{"compound": "Rh4Ni3Ge", "space_group": "#139", "method": "PBEsol", "magnetic moment per formula unit [μB]": 1.31}
{"compound": "lithium ozonide", "space_group": "#43", "method": "r2SCAN", "remark": "the magnetic order is undecided", "magnetic moment per formula unit [μB]": 0.00}
{"compound": "K2TiS3", "space_group": "#15", "method": "r2SCAN", "magnetic moment per formula unit [μB]": 0.00}
{"compound": "Ca4Zr3Ta2F30", "space_group": "#12", "method": "PBE0", "magnetic moment per formula unit [μB]": 0.00}